As₈Be₂Cd₂Pb₃Sn (C2) was studied in PBEsol, where its unit cell volume equals 824.5 Å³ and its number of atoms in the cell equals 32. ordered GaP₀.₅As₀.₅ (Cm) was studied in PBEsol+D3, where its unit cell volume equals 514.5 Å³ and its number of atoms in the cell equals 24. chromium germanium carbide MAX phase (P6₃/mmc) was studied in r²SCAN, where its unit cell volume (8 atoms) equals 95.44 Å³. Within r²SCAN, O₅Sr₃Zr (P1̄) is found to have a unit cell volume of 578.9 Å³ and a number of formula units Z of 4. Ga3BAs4 (P-43m) was studied in GFN1-xTB (tight binding), where its unit cell volume (Z = 1) equals 168.0 Å³ and its volume per atom equals 21.00 Å³. Within r2SCAN+rVV10, Ag₄Sb₂Sr (R3̄m) is found to have a unit cell volume (hexagonal axes, Z = 3) of 484.5 Å³. TlSnF3 (R3m) was studied in r2SCAN+rVV10, where its unit cell volume (hexagonal axes, 15 atoms) equals 296.8 Å³. Hf₅N₈Ti₂ (C2/m) was studied in r²SCAN, where its unit cell volume (Z = 2) equals 346.8 Å³. LiNbOsSi (F4̄3m) was studied in MACE-MPA-0+D3(BJ) (machine-learned potential), where its unit cell volume equals 216.4 Å³ and its number of atoms in the cell equals 16. Within MACE-MPA-0+D3(BJ) (machine-learned potential), AlB3N2P2 (Pmm2) is found to have a unit cell volume of 106.0 Å³, a number of formula units Z of 1 and a volume per atom of 13.24 Å³. Within r2SCAN+rVV10, LaPt2B (P6222) is found to have a unit cell volume of 210.1 Å³ and a number of formula units Z of 3. C₁₆H₃₂N₆NiO₁₄ (P1̄) was studied in r2SCAN+rVV10, where its unit cell volume equals 585.8 Å³ and its number of atoms in the cell equals 69. Within N12, AgFePt₂ (P4/mmm) is found to have a unit cell volume of 58.72 Å³, a number of formula units Z of 1 and a volume per atom of 14.68 Å³. CrIr₃ (P6₃/mmc) was studied in PBEsol, where its unit cell volume (8 atoms) equals 106.7 Å³. AlLaO₅Sr₂ (Ima2) was studied in HSE06, where its unit cell volume equals 518.0 Å³ and its number of atoms in the cell equals 36. Al₄CdSb₄Te (R3m) was studied in PBEsol, where its unit cell volume (hexagonal axes) equals 905.9 Å³, its number of atoms in the cell equals 30 and its volume per atom equals 30.20 Å³.